Simulation summary

crystal & symmetry & case & functional & remark & result \\
\hline
tetragonal Ag2 O8 Sr5 & I4/mmm & at 300 K & r2SCAN & - & size of cubic forces relative to harmonic forces in per cent for classical thermal motion 18; % of heat-carrying phonon scattering from 4ph processes 9; wave-like tunneling share of κ$_{L}$ in percent 9 \\
monoclinic Co2 Fe1 N1 Rh1 & P2/m & point defect O$_{\mathrm{N}}$, 1 in 6 & HSE06 & doubtful: it includes the strain energy of another functional's geometry & energy of substitution -1.30 eV \\
orthorhombic Bi1 F5 K2 & Pnma & - & r2SCAN & - & K phonon band center 130 cm^-1; Bi phonon band center 109 cm^-1; F phonon band center 224 cm^-1 \\
orthorhombic Cu1 La2 S5 Sb1 & Ima2 & - & r2SCAN & - & refractive index for light polarized along the a axis 3.199; index of refraction for b-polarized light 3.097; refractive index for light polarized along the c axis 3.057 \\